DFT results

K3CrH6 [Fm-3m], (110) surface, 8.9 Å film by r2SCAN+rVV10 => calculated band gap 2.4 eV
tetragonal Mg$_{3}$MnTe$_{4}$ [P$\bar{4}$m2], at 300 K by r2SCAN+rVV10 => median free path (heat carriers) 160 nm, median speed (heat carriers) 1.9 km/s, median lifetime (heat carriers) 88 ps
C4H6O6Zn [P21/c], holes by r2SCAN + spin-orbit coupling => Seebeck coefficient at 600 K (doping 1e+18 per cm³) 849 μV/K, Seebeck coefficient at 600 K (doping 1e+19 per cm³) 651 μV/K, Seebeck coefficient at 600 K (doping 1e+20 per cm³) 452 μV/K, Seebeck coefficient at 600 K (doping 1e+21 per cm³) 252 μV/K
tetragonal La$_{2}$MgNi$_{2}$ [P4/mbm] by r²SCAN => rms displacement along one axis at 0 K (La) 0.041 Å, rms displacement along one axis at 0 K (Mg) 0.065 Å, rms displacement along one axis at 0 K (Ni) 0.060 Å
AlSiCN [Pmn21] by r²SCAN => bulk modulus 218 GPa
YScO3 [Ibca], Mg on Y's site, site 8e at 0 0.25 0.04 by HSE => transition level above valence band (+2/+1) 0.56 eV, transition level below conduction band (+2/+1) 5.08 eV, transition level above valence band (+1/-1) 1.06 eV, transition level below conduction band (+1/-1) 4.57 eV
triclinic C$_{17}$H$_{15}$N$_{3}$O$_{4}$S [P$\bar{1}$] by r2SCAN+rVV10 => field gradient Vzz (S) 8.12 ×10²¹ V/m², field gradient's asymmetry (S) 0.12, quadrupole coupling size (S) 13.6 MHz, highest NQR line (S) 6.83 MHz
orthorhombic CaGaP [Pnma] by r²SCAN => bulk modulus 58 GPa